First-principles data

[PBEsol] MoNb2TaW2 in Cmmm, #65: cell volume V = 196.7 Å³, number of atoms in the cell = 12
[PET-OMAD-S (machine-learned potential)] CaHMgSb in P4/nmm, #129: cell volume V = 162.1 Å³, number of atoms in the cell = 8
[HSE06+D3] Cl3CrH4N in Cc, #9: cell volume V = 1009 Å³, number of atoms in the cell = 72, volume per atom = 14.02 Å³
[PBEsol] CdTe2Zn in P3m1, #156: cell volume V = 124.0 Å³, number of formula units Z = 1, volume per atom = 31.00 Å³
[r2SCAN] NiTiAl2 in P3m1: cell volume V = 57.94 Å³, number of atoms in the cell = 4, volume per atom = 14.48 Å³
[RPBE] In3Ru in P42/mnm, #136: cell volume V (Z = 4) = 380.2 Å³
[r²SCAN+rVV10] CoCsF3 in P63/mmc, #194: cell volume V (10 atoms) = 173.5 Å³
[PBEsol] ZnInSn in P4/nmm: cell volume V (6 atoms) = 141.1 Å³
[PBE] As3PTlY3Zn in R3m, #160: cell volume V (hexagonal axes, 27 atoms) = 863.8 Å³
[r²SCAN+rVV10] TlNbO2F2 in P31m: cell volume V = 292.5 Å³, number of atoms in the cell = 18
[PET-OMat-S (machine-learned potential)] Co2Ga2Sc in I4/mmm, #139: cell volume V = 152.6 Å³, number of formula units Z = 2
[HSE06] Al4B2Hf3 in R32, #155: cell volume V (hexagonal axes, Z = 3) = 410.0 Å³, volume per atom = 15.18 Å³
[r²SCAN+rVV10] Sb2Te3 in P-3c1, #165: cell volume V = 2395 Å³, number of atoms in the cell = 70, volume per atom = 34.22 Å³
[HSE06] CoGeY in P4/nmm, #129: cell volume V (Z = 2) = 108.2 Å³
[MEAM (force field)] Cu4Pd in C2/m, #12: cell volume V = 119.5 Å³, number of atoms in the cell = 10, volume per atom = 11.95 Å³
[SevenNet-l3i5 (machine-learned potential)] FeMn2Ni in P4mm, #99: cell volume V (4 atoms) = 43.41 Å³
[PET-OMAD-S (machine-learned potential)] Na4MgInPb2 in P-6m2: cell volume V = 233.7 Å³, number of formula units Z = 1
[r2SCAN] Bi5Sc6Te in C2/m, #12: cell volume V (24 atoms) = 644.6 Å³
[MACE-MPA-0 (machine-learned potential)] Ag3Mg2Sr in P6/mmm, #191: cell volume V (Z = 1) = 141.8 Å³
[PBEsol] tetragonal TlInSe2 in I4/mcm: cell volume V = 434.7 Å³, number of atoms in the cell = 16
[r2SCAN] Ca3O7Zr2 in Cmc21, #36: cell volume V (Z = 4) = 647.0 Å³
[r²SCAN+rVV10] PuRbSSe in R3m, #160: cell volume V (hexagonal axes, 12 atoms) = 362.6 Å³, volume per atom = 30.22 Å³
[r2SCAN] O5RuSr3 in P4/mbm, #127: cell volume V (Z = 2) = 263.5 Å³
[PET-OMat-S+D3(BJ) (machine-learned potential)] SiBiSe3 in R-3: cell volume V (hexagonal axes, Z = 6) = 796.5 Å³